First-principles data

Mo2 Se6 V1 [Cm] was studied in PBEsol+DMFT, where its linear specific heat coefficient γ equals 14.580 mJ/(mol K²). Within DFT-r2SCAN, VB3 [R-3m] is found to have an energy above the hull (EAH) of 51 meV atom⁻¹, a cohesive energy (E_coh) of 6.34 eV atom⁻¹, an electronic density of states at the Fermi level N(E_F) of 0.13 per eV per atom, a γ_band of 1.20 mJ/(mol K²) and a density of 4.46 g cm⁻³. Within DFT-r2SCAN, Nb2V3Mo2 [R-3m] is found to have an energy above the hull (EAH) of 67 meV atom⁻¹, a cohesive energy (E_coh) of 5.49 eV atom⁻¹, an electronic density of states at the Fermi level N(E_F) of 0.92 per eV per atom, a γ_band of 15.26 mJ/(mol K²) and a density of 8.18 g cm⁻³. BaTiTe3 [C2221] was studied in r2SCAN+rVV10, where its energy above the hull (EAH) equals 57 meV atom⁻¹, its cohesive energy (E_coh) equals 4.22 eV atom⁻¹, its electronic density of states at the Fermi level N(E_F) equals 0.16 per eV per atom, its γ_band equals 1.95 mJ/(mol K²), its density equals 5.93 g cm⁻³ and its formation energy per atom including spin-orbit coupling equals -1.283 eV atom⁻¹. Within DFT-r2SCAN, Ag2 Fe2 O5 Se2 Sr3 [I4/mmm] is found to have a Cv (T = 50 K) of 95 J/(mol K), a Cv (T = 100 K) of 190 J/(mol K), a Cv (T = 200 K) of 277 J/(mol K), a Cv (T = 298 K) of 309 J/(mol K), a Cv (T = 600 K) of 337 J/(mol K) and a Cv (T = 1000 K) of 344 J/(mol K). Within DFT-r2SCAN, K2CdCr2O8·2H2O [P-1] is found to have a lattice vibrational entropy at 50 K of 42 J/(mol K), a lattice vibrational entropy at 100 K of 125 J/(mol K), a lattice vibrational entropy at 200 K of 272 J/(mol K), a lattice vibrational entropy at 298 K of 384 J/(mol K), a lattice vibrational entropy at 600 K of 631 J/(mol K) and a lattice vibrational entropy at 1000 K of 838 J/(mol K). Li1 N3 V2 [P63/mcm] (double counting: fixed, bands: r2scan, kelvin: 600) was studied in r2SCAN+DMFT at 600 K with a fixed double counting, where its magnetic-ion character at the poorer band edge in DMFT, set to 0 if gapless or if a wide band determines the gap equals 0.00 % and its electronic heat capacity coefficient by DMFT equals 11.94 mJ/(mol K²). Within r2SCAN+rVV10, Ca2 In1 O1 Sr1 [P4/mmm] is found to have an energy above the hull (EAH) of 36 meV atom⁻¹, a cohesive energy (E_coh) of 3.93 eV atom⁻¹, an electronic density of states at the Fermi level N(E_F) of 0.50 per eV per atom, a γ_band of 5.90 mJ/(mol K²) and a density of 4.07 g cm⁻³.